First-principles data

compound & functional & remark & harmonic phonon specific heat at 100 K [J/(g K)] & harmonic phonon specific heat at 150 K [J/(g K)] & harmonic phonon specific heat at 200 K [J/(g K)] & harmonic phonon specific heat at 250 K [J/(g K)] & harmonic phonon specific heat at 300 K [J/(g K)] & harmonic phonon specific heat at 400 K [J/(g K)] \\
\hline
Si0.511C0.278N0.211:H glass (10 at.% H, mass density 2.580 g cm⁻³) & r2SCAN+rVV10 & a learned potential made the glass & 0.180 & 0.352 & 0.513 & 0.653 & 0.767 & 0.933 \\